- trigonal ZrSn2S3Se3 (space group No. 156): r2SCAN+D3(BJ) unit cell volume (Z = 1) 218.6 Å³
- orthorhombic Th2Ga4Al3 (space group No. 64): DFT (r2SCAN) cell volume V 721.4 Å³, number of atoms in the cell 36
- triclinic C10H18N2O2 (space group No. 2): r2SCAN+rVV10 volume of the conventional unit cell 545.3 Å³, number of formula units Z 2
- orthorhombic FeCoNiSi6 (space group No. 44): SevenNet-l3i5 (machine-learned potential) unit cell volume 231.1 Å³, number of atoms in the cell 18
- orthorhombic Ag2CdZrSSe3 (space group No. 38): DFT-PBEsol unit-cell volume 839.1 Å³, number of atoms in the cell 32
- BaNiO3 (space group P63mc): PET-OMAD-S (machine-learned potential) (remark: doubtful) cell volume 129.9 Å³, number of atoms in the cell 10
- hexagonal YPt2Sn (space group No. 194): DFT (r2SCAN) volume of the conventional unit cell 161.4 Å³, number of atoms in the cell 8
- monoclinic Sn2SSe3 (space group No. 7): PET-OMat-S+D3(BJ) (machine-learned potential) volume of the conventional unit cell 300.3 Å³, number of atoms in the cell 12
- tetragonal B7N6P (space group No. 119): SevenNet-l3i5 (machine-learned potential) volume of the conventional unit cell (Z = 2) 182.8 Å³
- In2Al2PAs3 (space group P-4m2): LAK unit cell volume 206.5 Å³, number of formula units Z 1
- tetragonal InNb3O6 (space group No. 123): DFT (r2SCAN) conventional cell volume 272.4 Å³, number of atoms in the cell 20
- tetragonal Cd5Se2Te3 (space group No. 119): RPBE unit cell volume (20 atoms) 704.6 Å³
- orthorhombic Ba2CaB2N4 (space group No. 65): r2SCAN+rVV10 volume of the unit cell 922.9 Å³, number of formula units Z 6, volume per atom 17.09 Å³
- orthorhombic Gd3NiGe2 (space group No. 62): DFT (r2SCAN) unit cell volume (24 atoms) 549.6 Å³
- rhombohedral GeSb3 (space group No. 166): DFT (r2SCAN) cell volume V (hexagonal axes) 694.5 Å³, number of atoms in the cell 24, volume per atom 28.94 Å³
- hexagonal Mg3Ir (space group No. 194): DFT (r2SCAN) volume of the conventional unit cell (Z = 2) 146.7 Å³, volume per atom 18.33 Å³